* Ta5W (No. 65): r²SCAN cell length a 4.633 angstrom, cell parameter along the b axis 13.99 angstrom, lattice parameter c 3.265 angstrom, ρ_calc 17.08 g/cc, ⟨d_NN⟩ 2.811 angstrom, shortest interatomic distance 2.786 angstrom
* ordered AlP0.5Sb0.5 (No. 160): r²SCAN cell length a 4.117 angstrom, lattice parameter c 40.50 angstrom